r2SCAN+rVV10 shifted to the HSE06 gap gives tetragonal AgInSnSe₄ (space group I4̄, no. 82) a calculated blueshift of the absorption onset from the bandgap of 0.04 eV, a direct optical absorption onset E_onset at 10 μm⁻¹ of 2.52 eV, an α at 589 nm (direct transitions only) of 5.7 per μm and a η_max of an ideal 0.5 μm thick solar cell (direct transitions only) of 29.3 %.
r2SCAN+rVV10 shifted to the HSE06 gap predicts that orthorhombic osmium(IV) chloride (space group Cmmm, no. 65) has a calculated blueshift of the absorption onset from the bandgap of 0.23 eV, a direct optical absorption onset E_onset at 10 μm⁻¹ of 2.57 eV, an α at 589 nm (direct transitions only) of 0.039 per μm and a η_max of an ideal 0.5 μm thick solar cell (direct transitions only) of 15.9 %.
r2SCAN+U shifted to the HSE06 gap predicts that triclinic Zn₂V₄O₉ (space group P1̄, no. 2) has a calculated blueshift of the absorption onset from the bandgap of 0.02 eV, an α at 589 nm (direct transitions only) of 21 per μm and a η_max of an ideal 0.5 μm thick solar cell (direct transitions only) of 22.4 %.
r2SCAN+rVV10 shifted to the HSE06 gap gives tetragonal Cs₂InI₅ (space group I4mm, no. 107) a calculated blueshift of the absorption onset from the bandgap of 0.18 eV, a direct optical absorption onset E_onset at 10 μm⁻¹ of 3.18 eV, an α at 589 nm (direct transitions only) of 0.00 per μm and a η_max of an ideal 0.5 μm thick solar cell (direct transitions only) of 10.9 %.
r2SCAN shifted to the HSE06 gap gives PbNiIO6 (space group P312) a calculated blueshift of the absorption onset from the bandgap of 0.03 eV, a direct optical absorption onset E_onset at 10 μm⁻¹ of 1.97 eV, an α at 589 nm (direct transitions only) of 16 per μm and a η_max of an ideal 0.5 μm thick solar cell (direct transitions only) of 25.5 %.
r2SCAN shifted to the HSE06 gap predicts that LiAlB14 (space group Imma) has a calculated blueshift of the absorption onset from the bandgap of 1.06 eV, a direct optical absorption onset E_onset at 10 μm⁻¹ of 3.80 eV, an α at 589 nm (direct transitions only) of 0.00 per μm and a η_max of an ideal 0.5 μm thick solar cell (direct transitions only) of 3.7 %.
r2SCAN+rVV10 shifted to the HSE06 gap predicts that orthorhombic Cs₈As₂Se (space group Immm, no. 71) has a calculated blueshift of the absorption onset from the bandgap of 0.52 eV, a direct optical absorption onset E_onset at 10 μm⁻¹ of 2.00 eV and a η_max of an ideal 0.5 μm thick solar cell (direct transitions only) of 19.7 %.
r2SCAN+U+rVV10 shifted to the HSE06 gap predicts that trigonal TlMnFeCl₆ (space group P312, no. 149) has a calculated blueshift of the absorption onset from the bandgap of 0.08 eV, a direct optical absorption onset E_onset at 10 μm⁻¹ of 2.95 eV, an α at 589 nm (direct transitions only) of 1.1 per μm and a η_max of an ideal 0.5 μm thick solar cell (direct transitions only) of 19.2 %.
r2SCAN+rVV10 shifted to the HSE06 gap gives K2Cr2GeSe6 (space group C2/m) a calculated blueshift of the absorption onset from the bandgap of 0.29 eV, a direct optical absorption onset E_onset at 10 μm⁻¹ of 1.82 eV, an α at 589 nm (direct transitions only) of 9.1 per μm and a η_max of an ideal 0.5 μm thick solar cell (direct transitions only) of 23.6 %.
r2SCAN shifted to the HSE06 gap gives BaEuAl4O8 (space group Imm2) a calculated blueshift of the absorption onset from the bandgap of 0.25 eV, a direct optical absorption onset E_onset at 10 μm⁻¹ of 8.14 eV, an α at 589 nm (direct transitions only) of 0.00 per μm and a η_max of an ideal 0.5 μm thick solar cell (direct transitions only) of 9.1 %.
r2SCAN+rVV10 shifted to the HSE06 gap gives Ba3Sn4P6 (space group P21/m) a calculated blueshift of the absorption onset from the bandgap of 0.67 eV, a direct optical absorption onset E_onset at 10 μm⁻¹ of 2.35 eV, an α at 589 nm (direct transitions only) of 3.4 per μm and a η_max of an ideal 0.5 μm thick solar cell (direct transitions only) of 16.8 %.
r2SCAN+rVV10 shifted to the HSE06 gap predicts that monoclinic Tl₃Y₂ScTe₆ (space group C2/m, no. 12) has a calculated blueshift of the absorption onset from the bandgap of 1.20 eV, a direct optical absorption onset E_onset at 10 μm⁻¹ of 2.51 eV, an α at 589 nm (direct transitions only) of 1.2 per μm and a η_max of an ideal 0.5 μm thick solar cell (direct transitions only) of 8.4 %.
r2SCAN+rVV10 shifted to the HSE06 gap predicts that triclinic C₈H₅N₄NaO₄ (space group P1̄, no. 2) has a calculated blueshift of the absorption onset from the bandgap of 0.01 eV, a direct optical absorption onset E_onset at 10 μm⁻¹ of 2.45 eV, an α at 589 nm (direct transitions only) of 0.00 per μm and a η_max of an ideal 0.5 μm thick solar cell (direct transitions only) of 11.1 %.
r2SCAN+rVV10 shifted to the HSE06 gap gives orthorhombic KAuTe (space group Pmma, no. 51) a calculated blueshift of the absorption onset from the bandgap of 0.51 eV, a direct optical absorption onset E_onset at 10 μm⁻¹ of 1.90 eV and a η_max of an ideal 0.5 μm thick solar cell (direct transitions only) of 18.1 %.
r2SCAN+rVV10 shifted to the HSE06 gap predicts that rhombohedral Na₂SeI₆ (space group R3̄, no. 148) has a calculated blueshift of the absorption onset from the bandgap of 0.08 eV, a direct optical absorption onset E_onset at 10 μm⁻¹ of 2.44 eV, an α at 589 nm (direct transitions only) of 0.00 per μm and a η_max of an ideal 0.5 μm thick solar cell (direct transitions only) of 14.0 %.
r2SCAN shifted to the HSE06 gap gives orthorhombic YCuSnSe₃ (space group Cmcm, no. 63) a calculated blueshift of the absorption onset from the bandgap of 0.47 eV, a direct optical absorption onset E_onset at 10 μm⁻¹ of 2.63 eV, an α at 589 nm (direct transitions only) of 0.82 per μm and a η_max of an ideal 0.5 μm thick solar cell (direct transitions only) of 15.1 %.
r2SCAN+U+rVV10 shifted to the HSE06 gap gives triclinic K₂InTiCl₆ (space group P1̄, no. 2) a calculated blueshift of the absorption onset from the bandgap of 0.13 eV, a direct optical absorption onset E_onset at 10 μm⁻¹ of 3.16 eV, an α at 589 nm (direct transitions only) of 0.00 per μm and a η_max of an ideal 0.5 μm thick solar cell (direct transitions only) of 7.6 %.
r2SCAN shifted to the HSE06 gap gives NaAgCu2Cl4 (space group I-42m) a calculated blueshift of the absorption onset from the bandgap of 0.03 eV, a direct optical absorption onset E_onset at 10 μm⁻¹ of 4.65 eV, an α at 589 nm (direct transitions only) of 0.00 per μm and a η_max of an ideal 0.5 μm thick solar cell (direct transitions only) of 9.7 %.
r2SCAN shifted to the HSE06 gap predicts that orthorhombic LiCe₂GaS₅ (space group Cmc2₁, no. 36) has a calculated blueshift of the absorption onset from the bandgap of 0.25 eV, a direct optical absorption onset E_onset at 10 μm⁻¹ of 4.27 eV, an α at 589 nm (direct transitions only) of 0.00 per μm and a η_max of an ideal 0.5 μm thick solar cell (direct transitions only) of 13.7 %.
r2SCAN shifted to the HSE06 gap predicts that orthorhombic Sr₂MgUS₅ (space group Cmc2₁, no. 36) has a calculated blueshift of the absorption onset from the bandgap of 0.12 eV, a direct optical absorption onset E_onset at 10 μm⁻¹ of 2.96 eV, an α at 589 nm (direct transitions only) of 0.00 per μm and a η_max of an ideal 0.5 μm thick solar cell (direct transitions only) of 12.8 %.
r2SCAN shifted to the HSE06 gap gives Ca2CdN2 (space group I4/mmm) a calculated blueshift of the absorption onset from the bandgap of 1.21 eV, a direct optical absorption onset E_onset at 10 μm⁻¹ of 2.71 eV, an α at 589 nm (direct transitions only) of 1.1 per μm and a η_max of an ideal 0.5 μm thick solar cell (direct transitions only) of 7.3 %.
r2SCAN+rVV10 shifted to the HSE06 gap predicts that rhombohedral UOICl (space group R3m, no. 160) has a calculated blueshift of the absorption onset from the bandgap of 0.06 eV, a direct optical absorption onset E_onset at 10 μm⁻¹ of 2.18 eV, an α at 589 nm (direct transitions only) of 4.7 per μm and a η_max of an ideal 0.5 μm thick solar cell (direct transitions only) of 21.8 %.
r2SCAN shifted to the HSE06 gap gives CuAu-ordered InGaP₂ a calculated blueshift of the absorption onset from the bandgap of 0.10 eV, a direct optical absorption onset E_onset at 10 μm⁻¹ of 2.89 eV, an α at 589 nm (direct transitions only) of 2.7 per μm and a η_max of an ideal 0.5 μm thick solar cell (direct transitions only) of 24.3 %.
r2SCAN+rVV10 shifted to the HSE06 gap predicts that monoclinic CsLiSnAs₂ (space group C2/m, no. 12) has a calculated blueshift of the absorption onset from the bandgap of 0.09 eV, a direct optical absorption onset E_onset at 10 μm⁻¹ of 2.45 eV, an α at 589 nm (direct transitions only) of 5.8 per μm and a η_max of an ideal 0.5 μm thick solar cell (direct transitions only) of 21.6 %.